DFT results

We ran r²SCAN on Al8SiO14 (Pmc2_1) and found that its calculated E_gap is 4.04 eV.

We ran r²SCAN on Ga2ZnMg6 (C2/m) and found that its number of electrons in occupied 3d states per Zn atom is 10, its band center ε_3d − E_F of occupied Zn states is -7.56 eV, its number of electrons in occupied 4s states per Ga atom is 1.7, its band center ε_4s − E_F of occupied Ga states is -6.24 eV, its number of electrons in occupied 4p states per Ga atom is 3.6 and its band center ε_4p − E_F of occupied Ga states is -2.75 eV.

We ran r²SCAN on MgTi2O5 (Cmc21) (remark: signs depend on the cell's orientation) and found that its electronic EO coefficient r33^el is -0.70 pm/V, its electronic EO coefficient r13^el is 0.02 pm/V, its electronic EO coefficient r42^el is -0.02 pm/V, its electronic EO coefficient r51^el is 0.02 pm/V and its electronic EO coefficient r23^el is -0.02 pm/V.

We ran HSE03 on a Ge_Sn center (8-fold site) in Sn5AgSr2 (I4mm) (1 out of 20) and found that its density of electronic states g(E) within roughly 0.4 eV on either side of the Fermi level is 0.364 states/eV per atom.

When Ag2SnSbSe4 (P2/m) (-1.2% biaxial strain in the (001) plane) is calculated with GGA-PBEsol, the cell volume per atom is 22.3 Å3/atom.

We ran r²SCAN on Th2La2S7 (Imm2) and found that its E_above_hull is 57 meV per atom, its cohesion energy is 6.05 eV atom⁻¹, its mass density is 6.09 g/cm³ and its formation energy with SOC is -2.377 eV atom⁻¹.

When Au2Ba6AsI3 (C2/m) is calculated with r²SCAN+rVV10, the number of electrons in occupied 4p states per As atom is 5.0, the centroid of the occupied As 4p PDOS (E_VBM = 0) is -1.89 eV, the number of electrons in occupied 5p states per I atom is 5.7 and the centroid of the occupied I 5p PDOS (E_VBM = 0) is -4.93 eV.

We ran r²SCAN on Sc2MnC3 (Pbam) and found that its net magnetization is 0.00 μ_B/atom.

We ran r²SCAN on In3AgLa2 (Pmm2) and found that its magnetization is 0.030 T and its spin polarization ratio at the Fermi level is -9 %.

We ran r²SCAN+U+rVV10 on MoHgCsCl6 (P312) and found that its E(VB) − E(VB−1) in the spin channel of the valence-band maximum is 0.02 eV.

When Fe4GeO8 (R3m) is calculated with r²SCAN+U, the mass density is 2.83 g/cm³ and the E_hull (compound itself excluded from the hull) is 232 meV per atom.

We ran r²SCAN+rVV10 with HSE06 band edges on a Cu_Si center in stannite CdCu2SiTe4 (I-42m) (growth conditions most conducive to defect formation) and found that its energy of formation for net charge -2 with the electron chemical potential at the VBM is 2.28 eV and its energy of formation for net charge -3 with the electron chemical potential at the VBM is 3.66 eV.

When Cd3TeSe2 (Fdd2) is calculated with r²SCAN+rVV10, the density of states effective mass for electrons is 0.094 mₑ, the conduction-band effective DOS at 300 K is 7.2e+17 cm^-3, the splitting between the lowest and second-lowest conduction bands is 1.76 eV, the hole effective mass is 0.73 mₑ, the hole DOS effective mass is 1.3 mₑ and the effective density of states in the valence band at 300 K is 3.6e+19 cm^-3.

When Si17As12 (F-43m) is calculated with HSE, the calculated minimum direct band gap is 0.92 eV, the calculated SOC-corrected band gap is 0.85 eV, the mass density is 2.98 g/cm³ and the E_hull (compound itself excluded from the hull) is 226 meV per atom.

When YLaLi2Se4 (P2/m) is calculated with HSE, the calculated minimum direct band gap is 2.40 eV and the calculated SOC-corrected band gap is 2.30 eV.

We ran r²SCAN on CuMgP (Pnma) and found that its G-modulus is 55.3 GPa, its elastic modulus (E) is 140 GPa, its ν is 0.27, its mass density is 4.48 g/cm³, its bulk modulus B is 101 GPa and its elastic anisotropy (universal index) is 0.34.